Simulation summary

We ran PET-MAD-S 1.6 (machine-learned potential) on Ag2CuSn intermetallic (#59) and found that its unit cell volume (8 atoms) is 138.3 Å³ and its volume per atom is 17.29 Å³.
When lanthanum indium tin chloride (LaInSn2Cl8) (#2) is calculated with r2SCAN+rVV10, the unit cell volume (Z = 1) is 371.3 Å³ and the volume per atom is 30.94 Å³.
When half-Heusler ScPdSb is calculated with r2SCAN, the unit cell volume (Z = 4) is 255.8 Å³.
When La6GeSb5 (#12) is calculated with r2SCAN+rVV10, the unit cell volume is 816.7 Å³ and the number of atoms in the cell is 24.
We ran PBE on SrCrHO2 (#51) and found that its unit cell volume is 113.0 Å³, its number of formula units Z is 2 and its volume per atom is 11.30 Å³.
We ran PBEsol on Si3CSn2 (#8) and found that its unit cell volume is 231.0 Å³, its number of atoms in the cell is 12 and its volume per atom is 19.25 Å³.
We ran SCAN on B1 calcium oxide and found that its unit cell volume (8 atoms) is 109.4 Å³.
We ran PET-MAD-S 1.6 (machine-learned potential) on V3B4 (Immm) and found that its unit cell volume is 118.1 Å³ and its number of atoms in the cell is 14.
When Mn6ZnSiN2 (#123) is calculated with PBEsol, the unit cell volume (10 atoms) is 102.5 Å³.
We ran MEAM (force field) on PdCu4 (P42/m) and found that its unit cell volume (Z = 4) is 240.3 Å³ and its volume per atom is 12.01 Å³.
We ran r2SCAN on tantalum beryllium boride (Ta3BeB5) (#38) and found that its unit cell volume is 168.1 Å³ and its number of atoms in the cell is 18.
We ran r2SCAN on tungsten nickel silicide (WNiSi) (#62) and found that its unit cell volume is 150.4 Å³, its number of formula units Z is 4 and its volume per atom is 12.53 Å³.
When Ba3Sr3Zn2CdIn3 (#44) is calculated with PET-OMAD-S (machine-learned potential), the unit cell volume (Z = 2) is 792.8 Å³.
When double perovskite Ba2NiMoO6 is calculated with r2SCAN, the unit cell volume (40 atoms) is 521.6 Å³.
We ran r2SCAN on K2Pt3O8 (C2/m) and found that its unit cell volume is 395.2 Å³ and its number of formula units Z is 2.
When TaMn2SiC2 (#194) is calculated with r2SCAN, the unit cell volume is 134.8 Å³, the number of atoms in the cell is 12 and the volume per atom is 11.23 Å³.
When Lu2Tl2SSe3 (#156) is calculated with LDA, the unit cell volume is 199.6 Å³ and the number of formula units Z is 1.
We ran MACE-MPA-0 (machine-learned potential) on NaLaTi2O6 (sodium lanthanum titanate) (#123) and found that its unit cell volume (10 atoms) is 119.6 Å³.
We ran OFR2 on hafnium palladium platinum germanide (Hf4PdPt3Ge4) (#215) and found that its unit cell volume is 226.1 Å³ and its number of atoms in the cell is 12.
We ran TM on ordered PbSi1.5Ge0.5C2 (#119) and found that its unit cell volume is 299.1 Å³ and its number of atoms in the cell is 20.
When NiCoCrO4 (P41) is calculated with r2SCAN+U, the unit cell volume is 275.0 Å³, the number of formula units Z is 4 and the volume per atom is 9.820 Å³.
When RhLi7 intermetallic (#225) is calculated with HSE06, the unit cell volume (Z = 4) is 493.1 Å³.
We ran r2SCAN+rVV10 on barium lead chloride (BaPb2Cl6) (#174) and found that its unit cell volume (Z = 1) is 235.3 Å³.
We ran rev-vdW-DF2 on GeY2Sb2Te7 (#156) and found that its unit cell volume (12 atoms) is 384.1 Å³.
When Bi8Te5S7 (#6) is calculated with PBE, the unit cell volume is 632.6 Å³, the number of formula units Z is 1 and the volume per atom is 31.63 Å³.
We ran HSE06+D3 on C10H12Sb2O4 (#2) and found that its unit cell volume is 340.4 Å³ and its number of atoms in the cell is 28.
When hafnium zirconium platinum antimonide (Hf3Zr3PtSb2) (#189) is calculated with PET-OMat-S (machine-learned potential), the unit cell volume is 195.8 Å³ and the number of atoms in the cell is 9.
We ran PBEsol on Ag2SnS2Te (#36) and found that its unit cell volume is 628.7 Å³ and its number of atoms in the cell is 24.
We ran PBEsol on Cu2NiO3 (Pmmn) (remark: not the ground state) and found that its unit cell volume is 115.8 Å³ and its number of atoms in the cell is 12.
When Ga36AsN35 (P3m1) is calculated with r2SCAN, the unit cell volume (Z = 1) is 836.6 Å³ and the volume per atom is 11.62 Å³.
When LiB2O2N (#119) is calculated with r2SCAN, the unit cell volume is 80.04 Å³ and the number of atoms in the cell is 12.
We ran PBEsol on WNb3 intermetallic (#10) and found that its unit cell volume (Z = 1) is 67.59 Å³.